1. Bi2MoO6 (I-42m): r2SCAN electron density of states mass 2.0 m_e, effective density of conduction states at 300 K 7.4e+19 per cm³, distance to the next conduction band 0.69 eV, hole mass 5.5 m_e, hole density of states mass 20 m_e, effective density of valence states at 300 K 2.2e+21 per cm³
2. HfP2S6 (Fdd2): r2SCAN+rVV10 electron density of states mass 2.6 m_e, effective density of conduction states at 300 K 1e+20 per cm³, distance to the next conduction band 0.06 eV, hole mass 2.2 m_e, hole density of states mass 5.0 m_e, effective density of valence states at 300 K 2.8e+20 per cm³
3. Al2SiO5 (Pm): r2SCAN electron density of states mass 0.45 m_e, effective density of conduction states at 300 K 7.6e+18 per cm³, distance to the next conduction band 1.30 eV, hole mass 13 m_e, hole density of states mass 7.8 m_e, effective density of valence states at 300 K 5.4e+20 per cm³
4. Fr2LiCrCl6 (P-3m1): r2SCAN+U+rVV10 electron density of states mass 11 m_e, effective density of conduction states at 300 K 9.1e+20 per cm³, distance to the next conduction band of its spin 0.00 eV, hole mass 8.1 m_e, hole density of states mass 8.2 m_e, effective density of valence states at 300 K 5.9e+20 per cm³
5. Ba2S3 (Cm): r2SCAN+rVV10 electron density of states mass 3.7 m_e, effective density of conduction states at 300 K 1.8e+20 per cm³, distance to the next conduction band 0.55 eV, hole mass 1.4 m_e, hole density of states mass 1.8 m_e, effective density of valence states at 300 K 6.2e+19 per cm³
6. RaSeO3 (P21/m): r2SCAN electron density of states mass 2.6 m_e, effective density of conduction states at 300 K 1e+20 per cm³, distance to the next conduction band 0.13 eV, hole mass 2.3 m_e, hole density of states mass 3.7 m_e, effective density of valence states at 300 K 1.8e+20 per cm³
7. FrCa2Ta3O10 (P4/mmm): r2SCAN electron density of states mass 0.88 m_e, effective density of conduction states at 300 K 2.1e+19 per cm³, distance to the next conduction band 0.26 eV, hole mass 3.0 m_e, hole density of states mass 7.5 m_e, effective density of valence states at 300 K 5.1e+20 per cm³
8. C17H18OS2 (Iba2): r2SCAN+rVV10 electron density of states mass 3.7 m_e, effective density of conduction states at 300 K 1.8e+20 per cm³, distance to the next conduction band 0.11 eV, hole mass 8.1 m_e, hole density of states mass 7.9 m_e, effective density of valence states at 300 K 5.5e+20 per cm³
9. strontium gallium tantalate (Sr2GaTaO6) (I4/m): r2SCAN electron density of states mass 3.2 m_e, effective density of conduction states at 300 K 1.5e+20 per cm³, distance to the next conduction band 0.00 eV, hole mass 1.9 m_e, hole density of states mass 6.5 m_e, effective density of valence states at 300 K 4.1e+20 per cm³
10. In5IBr4 (C2/m): r2SCAN+rVV10 electron density of states mass 1.4 m_e, effective density of conduction states at 300 K 4.3e+19 per cm³, distance to the next conduction band 0.58 eV, hole mass 0.34 m_e, hole density of states mass 0.76 m_e, effective density of valence states at 300 K 1.6e+19 per cm³
11. Na2Ba6Cr2Ru2O17 (P63/mmc): r2SCAN electron density of states mass 6.6 m_e, effective density of conduction states at 300 K 4.3e+20 per cm³, distance to the next conduction band of its spin 0.00 eV, hole mass 15 m_e, hole density of states mass 9.9 m_e, effective density of valence states at 300 K 7.8e+20 per cm³
12. TlScSe2 (P6_3/mmc): r2SCAN+rVV10 electron density of states mass 3.4 m_e, effective density of conduction states at 300 K 1.6e+20 per cm³, distance to the next conduction band 0.00 eV, hole mass 0.28 m_e, hole density of states mass 0.34 m_e, effective density of valence states at 300 K 4.9e+18 per cm³
13. C22H34O4 (P-1): r2SCAN+rVV10 electron density of states mass 5.9 m_e, effective density of conduction states at 300 K 3.6e+20 per cm³, distance to the next conduction band 0.04 eV, hole mass 6.5 m_e, hole density of states mass 7.4 m_e, effective density of valence states at 300 K 5.1e+20 per cm³
14. BaYS2F (P4/mmm): r2SCAN+rVV10 electron density of states mass 0.51 m_e, effective density of conduction states at 300 K 9.1e+18 per cm³, distance to the next conduction band 0.32 eV, hole mass 0.65 m_e, hole density of states mass 0.82 m_e, effective density of valence states at 300 K 1.9e+19 per cm³
15. HfZrNi2Sn2 (Pm): r2SCAN electron density of states mass 1.7 m_e, effective density of conduction states at 300 K 5.5e+19 per cm³, distance to the next conduction band 0.00 eV, hole mass 0.82 m_e, hole density of states mass 2.9 m_e, effective density of valence states at 300 K 1.3e+20 per cm³
16. FeTeS (Pmn2_1): r2SCAN electron density of states mass 2.3 m_e, effective density of conduction states at 300 K 8.8e+19 per cm³, distance to the next conduction band 0.00 eV, hole mass 0.85 m_e, hole density of states mass 1.2 m_e, effective density of valence states at 300 K 3.4e+19 per cm³
17. Na2TlPuCl6 (R3): r2SCAN+rVV10 electron density of states mass 22 m_e, effective density of conduction states at 300 K 2.7e+21 per cm³, distance to the next conduction band of its spin 0.03 eV, distance to the conduction bottom of the other spin 1.66 eV, hole density of states mass 25 m_e, effective density of valence states at 300 K 3.2e+21 per cm³
18. AgMnF4 (P2_1/c): r2SCAN+U electron density of states mass 3.4 m_e, effective density of conduction states at 300 K 1.6e+20 per cm³, distance to the next conduction band of its spin 0.04 eV, distance to the conduction bottom of the other spin 1.68 eV, hole mass 4.4 m_e, hole density of states mass 2.7 m_e
19. Ba3Sb4O (P2_1/c): r2SCAN+rVV10 electron density of states mass 1.2 m_e, effective density of conduction states at 300 K 3.1e+19 per cm³, distance to the next conduction band 0.00 eV, hole mass 0.85 m_e, hole density of states mass 1.5 m_e, effective density of valence states at 300 K 4.4e+19 per cm³
20. TcHICl6 (P1): r2SCAN+rVV10 electron density of states mass 12 m_e, effective density of conduction states at 300 K 1.1e+21 per cm³, distance to the next conduction band of its spin 0.06 eV, hole mass 17 m_e, hole density of states mass 12 m_e, effective density of valence states at 300 K 1e+21 per cm³
21. Li3CrU2S6 (P-1): r2SCAN electron density of states mass 6.5 m_e, effective density of conduction states at 300 K 4.1e+20 per cm³, distance to the next conduction band of its spin 0.00 eV, distance to the conduction bottom of the other spin 0.50 eV, hole mass 1.9 m_e, hole density of states mass 1.7 m_e
22. CsLiPbSe2 (C2/m): r2SCAN+rVV10 electron density of states mass 0.59 m_e, effective density of conduction states at 300 K 1.1e+19 per cm³, distance to the next conduction band 0.63 eV, hole mass 2.1 m_e, hole density of states mass 5.6 m_e, effective density of valence states at 300 K 3.3e+20 per cm³
23. Ba2NbVO6 (I4/mmm): r2SCAN+U electron density of states mass 1.6 m_e, effective density of conduction states at 300 K 5.2e+19 per cm³, distance to the next conduction band of its spin 0.67 eV, hole mass 6.1 m_e, hole density of states mass 11 m_e, effective density of valence states at 300 K 9e+20 per cm³
24. MgZnO2 (R-3m): r2SCAN electron density of states mass 0.51 m_e, effective density of conduction states at 300 K 9e+18 per cm³, hole mass 2.2 m_e, hole density of states mass 4.2 m_e, effective density of valence states at 300 K 2.2e+20 per cm³, distance to the next valence band 0.00 eV
25. Rb3CeSc2S6 (C2/m): r2SCAN+rVV10 electron density of states mass 1.0 m_e, effective density of conduction states at 300 K 2.7e+19 per cm³, distance to the next conduction band of its spin 0.22 eV, distance to the conduction bottom of the other spin 0.05 eV, hole density of states mass 21 m_e, effective density of valence states at 300 K 2.4e+21 per cm³
26. Cs3PuS3 (P-1): r2SCAN+rVV10 electron density of states mass 19 m_e, effective density of conduction states at 300 K 2e+21 per cm³, distance to the next conduction band of its spin 0.04 eV, hole density of states mass 20 m_e, effective density of valence states at 300 K 2.3e+21 per cm³, distance to the next valence band of its spin 0.01 eV
27. C8H10Cl2MnN4O2 (C2/c): r2SCAN+rVV10 electron density of states mass 5.2 m_e, effective density of conduction states at 300 K 3e+20 per cm³, distance to the next conduction band of its spin 0.07 eV, hole density of states mass 19 m_e, effective density of valence states at 300 K 2e+21 per cm³, distance to the next valence band of its spin 0.13 eV
28. TlBa2YF8 (I-4m2): r2SCAN electron density of states mass 5.4 m_e, effective density of conduction states at 300 K 3.1e+20 per cm³, distance to the next conduction band 1.01 eV, hole mass 3.9 m_e, hole density of states mass 6.5 m_e, effective density of valence states at 300 K 4.2e+20 per cm³
29. Ba2La3Cr3Ti2O15 (Cmmm): r2SCAN+U electron density of states mass 5.7 m_e, effective density of conduction states at 300 K 3.4e+20 per cm³, distance to the next conduction band of its spin 0.00 eV, hole mass 6.2 m_e, hole density of states mass 10 m_e, effective density of valence states at 300 K 8.3e+20 per cm³
30. Li4PtRhO6 (C2): r2SCAN electron density of states mass 14 m_e, effective density of conduction states at 300 K 1.3e+21 per cm³, distance to the next conduction band of its spin 2.01 eV, hole mass 5.8 m_e, hole density of states mass 7.9 m_e, effective density of valence states at 300 K 5.6e+20 per cm³
31. Ac3Mg2TaO9 (P-3m1): r2SCAN electron density of states mass 1.2 m_e, effective density of conduction states at 300 K 3.3e+19 per cm³, distance to the next conduction band 0.00 eV, hole mass 2.3 m_e, hole density of states mass 4.3 m_e, effective density of valence states at 300 K 2.3e+20 per cm³
32. Ag2HfF7 (C2/c): r2SCAN electron density of states mass 4.1 m_e, effective density of conduction states at 300 K 2.1e+20 per cm³, distance to the next conduction band of its spin 0.00 eV, distance to the conduction bottom of the other spin 3.45 eV, hole mass 6.4 m_e, hole density of states mass 4.0 m_e